Calculated properties

Crystal, Space group, Case, Theory, Remark, Formation enthalpy [eV/atom]
BiSbS3, Pmn21, -, r²SCAN+D4, -, -0.44
GeSiTa, P4/nmm, -, DFT (r2SCAN), -, -0.29
Eu(H2PO4)2·H2O, P-1, -, r²SCAN+rVV10, -, -1.92
Pt2Y2Zn, Immm, -, DFT (r2SCAN), -, -1.12
CuGdO2, R-3m, -, r²SCAN+U+rVV10, -, -2.56
LuMg2La, Fm-3m, -, hybrid DFT (HSE06), doubtful: it includes the strain energy of another functional's geometry, -0.14
ordered Mg0.5Cd0.5Se, Pmn2_1, -, DFT (r2SCAN), -, -1.03
La3SnTe2, Immm, -, r²SCAN+rVV10, -, -1.60
Bi2Pd8Sc, C2/m, -, DFT (r2SCAN), -, -0.44
FrO3RbSe, P-3m1, -, DFT (r2SCAN), -, -1.57
Ac3AgS7Si, P6_3, -, DFT (r2SCAN), -, -1.90
CGaHfMn, P-6m2, spins ferromagnetic, DFT (PBEsol), -, -0.43
Al2NPTi6, C2/m, -, hybrid DFT (HSE06), -, -0.85
HfNiZn2, F-43m, -, DFT (PBEsol), -, -0.31
Se5Ti, Cmcm, -, r²SCAN+rVV10, -, -0.65
Co9Si4Y, I4/mcm, -, DFT (r2SCAN), -, -0.40
FeNiPd, I4mm, -, MACE-MPA-0 (machine-learned potential), -, -0.04
BiSeCl, P63mc, -, DFT-LDA, -, -0.79
SrPbCl6, R-3, -, PBEsol+D3(BJ), doubtful: it includes the strain energy of another functional's geometry, -1.43
Ag4Fe5Ni, Pmmm, -, DFT (r2SCAN), doubtful: it includes the strain energy of another functional's geometry, 0.34
I3MgTl, P2_1/m, -, r²SCAN+rVV10, -, -1.23
ordered Ga2Te2.5Se0.5, Cm, -, vdW-DF2, -, -0.25
InNi2Sc, Fm-3m, -, DFT (r2SCAN), -, -0.46
Co3RhSb4, P2/m, -, DFT (r2SCAN), -, -0.14